With r²SCAN shifted to the HSE06 gap, we obtain for Na2Li2ZnTeO6 (C2) a long-wavelength limit of the optical refractive index n∞ of 1.75, an electronic dielectric constant of 3.08, an index of refraction at 589 nm of 1.78, a Δn (long-wavelength limit) of 0.041, a birefringence (λ = 589 nm) of 0.044 and a νd of 47.
With r²SCAN+rVV10 shifted to the HSE06 gap, we obtain for triclinic SbCNS3F6 (P-1) a long-wavelength limit of the optical refractive index n∞ of 2.00, an electronic dielectric constant of 4.01, an index of refraction at 589 nm of 1.73, a Δn (long-wavelength limit) of 0.561, a birefringence (λ = 589 nm) of 0.985 and a photon energy at which the direct absorption coefficient reaches 1 μm⁻¹ of 1.60 eV.
Calculations on triclinic Ca2AgHgF8 (P-1) with r²SCAN shifted to the HSE06 gap yield a long-wavelength limit of the optical refractive index n∞ of 1.62, an electronic dielectric constant of 2.63, an index of refraction at 589 nm of 1.65, a Δn (long-wavelength limit) of 0.140, a birefringence (λ = 589 nm) of 0.169 and a νd of 23.
With r²SCAN+rVV10 shifted to the HSE06 gap, we obtain for orthorhombic YInTe3 (Ama2) a long-wavelength limit of the optical refractive index n∞ of 2.79, an electronic dielectric constant of 7.81, an index of refraction at 589 nm of 3.42, a Δn (long-wavelength limit) of 0.206, a birefringence (λ = 589 nm) of 0.742 and a photon energy at which the direct absorption coefficient reaches 1 μm⁻¹ of 1.89 eV.